{"compound": "HfRuCoSi", "space_group": "F-43m", "method": "DFT-PBEsol", "average volume per atom [Å3/atom]": 13.7}
{"compound": "Ta2WCo9", "space_group": "R3m", "system": "under biaxial strain of +0.5% in the (10-10) plane", "method": "EAM (force field)", "average volume per atom [Å3/atom]": 12.3}